Computed values

Q: What does DFT (r2SCAN) give for InBi [P4/nmm] (remark: doubtful: it relaxed to a cell whose proportions differ from the given one's by over 8%)?
A: The cell volume V is 126.2 Å³ and the number of formula units Z is 2.

Q: What does r2SCAN+rVV10 give for Au3Mn2Sb3 [C2/m, no. 12]?
A: The unit cell volume is 1344 Å³, the number of atoms in the cell is 64 and the volume per atom is 21.00 Å³.

Q: What does rev-vdW-DF2 give for C3BrN [P21/m]?
A: The conventional cell volume (10 atoms) is 186.0 Å³.

Q: What does DFT (r2SCAN) give for SrCN2 [I4/mcm]?
A: The unit-cell volume is 223.4 Å³ and the number of atoms in the cell is 16.

Task: estimate the DFT-PBEsol result for Zn4PbSe5 [I4/mmm, no. 139].
Answer: unit cell volume 412.0 Å³ and number of atoms in the cell 20

Q: What does TM give for ZrAg3LiSe4 [P-43m, no. 215]?
A: The conventional cell volume (Z = 1) is 227.0 Å³.

Task: estimate the hybrid DFT (HSE06) result for SnAlV6 [Pm-3, no. 200].
Answer: volume of the conventional unit cell 112.9 Å³, number of formula units Z 1 and volume per atom 14.11 Å³

Task: estimate the DFT (r2SCAN) result for marcasite-type RuTe2 [Pnnm].
Answer: conventional cell volume (Z = 2) 138.7 Å³ and volume per atom 23.12 Å³

Q: What does DFT-PBEsol give for AlGa2P2As [I-4m2, no. 119]?
A: The conventional cell volume is 252.5 Å³ and the number of formula units Z is 2.

Q: What does r2SCAN0 give for ordered Al0.5In0.5Se [Cm, no. 8]?
A: The volume of the conventional unit cell (8 atoms) is 187.5 Å³ and the volume per atom is 23.44 Å³.

Task: estimate the DFT (r2SCAN) result for HfZrGe2 [Pmc21].
Answer: unit cell volume 147.8 Å³ and number of formula units Z 2

Q: What does r2SCAN+rVV10 give for YK2RbCl6 [R3, no. 146]?
A: The conventional cell volume (hexagonal axes) is 996.3 Å³, the number of formula units Z is 3 and the volume per atom is 33.21 Å³.

Q: What does r2SCAN+rVV10 give for Ca2TeSe [R-3m]?
A: The conventional cell volume (hexagonal axes) is 345.2 Å³, the number of atoms in the cell is 12 and the volume per atom is 28.77 Å³.

Q: What does SevenNet-0 (machine-learned potential) give for InAlN2 [C2/m, no. 12]?
A: The unit cell volume is 175.8 Å³, the number of formula units Z is 4 and the volume per atom is 10.99 Å³.

Task: estimate the DFT (r2SCAN) result for Zn2AgTlS4 [I-42m, no. 121].
Answer: unit cell volume 358.4 Å³, number of atoms in the cell 16 and volume per atom 22.40 Å³

Q: What does r2SCAN+D3(BJ)-ATM give for InGaAsSb [R3m]?
A: The cell volume V (hexagonal axes, 12 atoms) is 339.7 Å³ and the volume per atom is 28.31 Å³.

Task: estimate the r2SCAN+rVV10 result for C16H11BrO [P21/c].
Answer: cell volume V (Z = 4) 1181 Å³

Q: What does DFT-PBEsol give for ReMo5 [C2/m, no. 12]?
A: The volume of the unit cell (12 atoms) is 182.7 Å³.

Task: estimate the DFT-PBEsol result for NbTi2GeC2 [P63/mmc, no. 194].
Answer: unit-cell volume 148.6 Å³ and number of atoms in the cell 12

Task: estimate the DFT (LDA) result for alpha-CO.
Answer: cell volume (8 atoms) 134.1 Å³

Q: What does r2SCAN+rVV10 give for TiAg3LiTe4 [P-43m, no. 215]?
A: The conventional cell volume is 261.1 Å³ and the number of atoms in the cell is 9.

Q: What does DFT (r2SCAN) give for Zn2Hf2Mg [P4/mbm, no. 127]?
A: The volume of the unit cell is 185.2 Å³, the number of formula units Z is 2 and the volume per atom is 18.52 Å³.

Task: estimate the MACE-MPA-0 (machine-learned potential) result for ZnTi3 [Pm-3m, no. 221].
Answer: unit cell volume 64.63 Å³, number of atoms in the cell 4 and volume per atom 16.16 Å³

Q: What does DFT-PBEsol give for Ag2SrTe2 [I4/mmm, no. 139]?
A: The unit cell volume is 265.0 Å³ and the number of formula units Z is 2.